Calculated properties

We ran DFT (r2SCAN) on Ba2PdPtIn4 in Amm2 and found that its elastic constant (C11) is 87.3 GPa, its elastic constant (C12) is 50.6 GPa, its elastic constant (C13) is 28.4 GPa, its elastic constant (C22) is 95.8 GPa, its elastic constant (C23) is 37.8 GPa and its elastic constant (C33) is 49.2 GPa.
We ran r2SCAN+rVV10 on CaO (100) (Fm3̄m) on MgAl₂Se₄ (0001) (R3̄m) and found that its work of separation is 0.33 J/m², its shortest distance across is 3.24 Å and its interface dipole is 0.05 eV.
We ran r2SCAN+rVV10 on rhombohedral Na₂PtBr₆ in R3̄ and found that its quadrupole coupling size (Br) is 409 MHz and its highest NQR line (Br) is 205 MHz.
We ran DFT (r2SCAN) on Y6Ru5Ag in Immm and found that its elastic constant (C44) is 38.5 GPa, its elastic constant (C55) is 60.5 GPa and its elastic constant (C66) is 37.0 GPa.
We ran r2SCAN with HSE06 band edges on Cl on O's site in xenotime YPO4 in I41/amd and found that its transition level above valence band (+1/-1) is 4.50 eV and its transition level below conduction band (+1/-1) is 3.33 eV.
We ran r2SCAN+U shifted to the HSE06 gap on triclinic ZnCoP₂O₇ in P1̄ and found that its refractive index at long wavelengths is 1.72, its electronic permittivity is 2.95, its refractive index at 589 nm is 1.73, its birefringence at long wavelengths is 0.033, its birefringence at 589 nm is 0.034 and its Abbe number is 65.
When orthorhombic Ti₂NbPt₃ in Imma is calculated with DFT (r2SCAN), the states at the Fermi level per eV per atom of its element (Ti 3d) is 0.95, the states at the Fermi level per eV per atom of its element (Nb 4d) is 0.85 and the states at the Fermi level per eV per atom of its element (Pt 5d) is 0.27.
When tetragonal Sc₂In₂N₃ in P4/mmm is calculated with DFT (r2SCAN), the volume is 14.3 Å³ per atom.